Simulation summary

We ran HSE06 + spin-orbit coupling on CoAuSe2 (R-3m) and found that its undoped conductivity over relaxation time (300 K) is 0.0023 ×10¹⁸ per Ω m s, its undoped conductivity over relaxation time (600 K) is 0.20 ×10¹⁸ per Ω m s and its undoped conductivity over relaxation time (900 K) is 1.2 ×10¹⁸ per Ω m s. We ran r²SCAN+rVV10 on monoclinic Y$_4$GeTe$_2$Se (P2/m) and found that its shear modulus is 44.4 GPa, its Young's modulus is 110 GPa, its Poisson ratio is 0.24, its density is 5.91 g/cm³, its hydrostatic bulk modulus is 71.0 GPa and its universal anisotropy index is 1.1. When tetragonal SrScAu (P4/nmm) is calculated with r2SCAN, the bulk modulus is 44 GPa. We ran HSE06 on monoclinic Pb$_2$SiGe$_2$ (Cm) and found that its density of states within about 0.2 eV of the Fermi level is 0.121 states/eV per atom.